Computed values

Task: estimate the PBEsol result for YTa$_{3}$C$_{4}$ (R$\bar{3}$m, No. 166).
Answer: conventional cell volume (hexagonal axes, Z = 3) 284.2 Å³

Q: What does r2SCAN give for Li$_{3}$Ag$_{3}$Sb$_{2}$O$_{8}$ (R3, No. 146)?
A: The unit cell volume (hexagonal axes, 48 atoms) is 636.8 Å³.